Computed values

Task: estimate the GFN1-xTB (tight binding) result for GaAl2P2As (space group I-4m2).
Answer: frequency of the lowest Γ-point optical mode (negative values denote imaginary frequencies) 77.60 cm-1

Task: estimate the DFT (r2SCAN) result for PbCuF8 (space group C2/m).
Answer: theoretical density 5.21 g cm⁻³ and cohesive energy (E_coh) 2.95 eV/atom

Q: What does DFT (r2SCAN) give for Ti2Fe3P (space group P6_3/mmc)?
A: The theoretical density is 6.43 g cm⁻³, the ΔE vs. competing phases is 55 meV atom⁻¹, the cohesive energy (E_coh) is 5.01 eV/atom and the N(EF) is 0.48 per eV per atom.

Q: What does r²SCAN+rVV10 give for CsAuBiAs (space group Cmc21)?
A: The theoretical density is 7.63 g cm⁻³ and the cohesive energy (E_coh) is 2.87 eV/atom.

When FeF3 (R-3c) is measured, the saturation magnetisation is 0.004 T (300 K, weak ferromagnetic moment). When FeF3 (pyrochlore, Fd-3m) is measured, the ordered moment is 3.32 μB (for Fe, neutron diffraction).
Q: What does r²SCAN+U give for FeF3 (space group P6_3/mmc)?
A: The maximum on-site magnetic moment is 4.05 Bohr magnetons, the μ_0M_s is 0.00 T and the energy by which FM order is favored over the best competing order is -84.9 meV per magnetic atom.

Q: What does DFT (PBEsol) give for Al2PAs (space group P3m1) (under biaxial strain of +2.4% in the (11-20) plane)?
A: The frequency of the lowest Γ-point optical mode (negative values denote imaginary frequencies) is 87.24 cm-1, the mean κ_lat (T = 300 K) is 42.72 W/(m·K), the κL (⊥ c, 300 K) is 47.82 W/(m·K), the κL along the c axis at 300 K is 32.51 W/(m·K) and the directionally averaged lattice thermal conductivity at 300 K without isotope scattering is 42.72 W/(m·K).

Q: What does DFT (PBEsol) give for Mg2AlSi3 (space group P4/mmm) (wavelength: 250, thickness: 10)?
A: The lowest plasma energy Ep over electric-field directions is 7.19 eV, the optical reflectance for 250 nm light is 86 %, the localised surface plasmon Q factor (−ε1/ε2) for 250 nm light is 3.58, the CIE L* is 89, the color coordinate a* is -2 and the CIE 1976 colour parameter b* is -4.

Task: estimate the DFT (r2SCAN) result for double perovskite Ba2YSbO6 (space group Fm-3m).
Answer: incompressibility 144 GPa

Task: estimate the DFT (r2SCAN) result for Nb6Cu4Ga3 (space group C2/m).
Answer: theoretical density 8.70 g cm⁻³, ΔE vs. competing phases 14 meV atom⁻¹, cohesive energy (E_coh) 5.07 eV/atom and N(EF) 0.55 per eV per atom

Q: What does r²SCAN+rVV10 give for Li2MgPb (space group Fm-3m)?
A: The incompressibility is 34 GPa.

Q: What does DFT (r2SCAN) give for BaCoP2 (space group Cmcm)?
A: The E_f is -0.82 eV/atom.

Q: What does PET-OMat-S (machine-learned potential) give for CrFe2Al (space group Fm-3m)?
A: The VRH shear modulus G is 106.7 GPa, the Young's modulus (Voigt–Reuss–Hill average) is 270.3 GPa, the VRH Poisson's ratio is 0.267, the polycrystalline P-wave velocity is 6.930 km/s, the transverse wave speed cT in a polycrystalline solid is 3.908 km/s and the Debye temperature derived from elastic moduli is 576.2 K.

Q: What does r²SCAN+D4 give for chalcopyrite AgAlSe2?
A: The E_f is -0.72 eV/atom.

Experimentally, PbS (Fm-3m) has a smallest direct gap of 0.41 eV (rocksalt, 300 K, direct).
Task: estimate the hybrid DFT (HSE06) result for rock-salt PbS.
Answer: calculated minimum direct energy gap 0.80 eV

Measurements on MgPo (NiAs type, P63/mmc) find a density of 6.7 g/cm³ (calculated from lattice parameters).
Task: estimate the HSEsol result for MgPo (space group F-43m).
Answer: calculated minimum direct energy gap 1.82 eV and theoretical density 5.36 g cm⁻³

Q: What does r²SCAN+U+rVV10 give for Na2Mn5Cl12 (space group P2/m)?
A: The average volume per atom is 23.5 Å^3/atom.